DFT results

crystal & space group & case & theory & remark & result \\
\hline
CdZn$_{3}$Te$_{3}$S & Amm2 & - & PBEsol & doubtful & mean electronic relative permittivity 8.526; long-wavelength refractive index (mean over directions) 2.920 \\
Li$_{4}$Ag$_{4}$SeS$_{3}$ & Cm & - & r2SCAN & doubtful & mean electronic relative permittivity 5.731; long-wavelength refractive index (mean over directions) 2.394 \\
CaTlO$_{6}$Br & P312 & - & PBEsol+D3(BJ) & doubtful & mean electronic relative permittivity 4.449; long-wavelength refractive index (mean over directions) 2.109 \\
Mg$_{2}$Cd$_{4}$SeS$_{3}$Te$_{2}$ & P1 & - & r2SCAN & - & mean electronic relative permittivity 5.541; long-wavelength refractive index (mean over directions) 2.354 \\
SbAlBr$_{6}$ & C2/m & - & AK13 & - & mean electronic relative permittivity 2.835; long-wavelength refractive index (mean over directions) 1.684 \\
CsRb$_{2}$KI$_{4}$ & Cmmm & - & r2SCAN & - & mean electronic relative permittivity 2.667; long-wavelength refractive index (mean over directions) 1.633 \\
K$_{3}$Na$_{6}$AsP$_{2}$ & Immm & - & r2SCAN & - & mean electronic relative permittivity 5.994; long-wavelength refractive index (mean over directions) 2.448 \\
Ca$_{5}$MgSe$_{6}$ & Cm & - & r2SCAN & - & mean electronic relative permittivity 3.753; long-wavelength refractive index (mean over directions) 1.937 \\
Mg$_{4}$HgS$_{2}$Se$_{3}$ & R3m & - & PBEsol & doubtful & mean electronic relative permittivity 5.805; long-wavelength refractive index (mean over directions) 2.409 \\
AgAlSiTeSe$_{3}$ & P1 & - & PBEsol & - & mean electronic relative permittivity 8.328; long-wavelength refractive index (mean over directions) 2.886 \\
La$_{6}$MoO$_{12}$ & R-3 & +1.5% biaxial strain in (10-10), no Poisson relaxation & r²SCAN+D3(BJ) & - & mean electronic relative permittivity 4.532; long-wavelength refractive index (mean over directions) 2.129 \\
RbLiGeF$_{6}$ & P312 & - & LDA & - & mean electronic relative permittivity 1.928; long-wavelength refractive index (mean over directions) 1.388; birefringence (extraordinary less ordinary index) -0.002 \\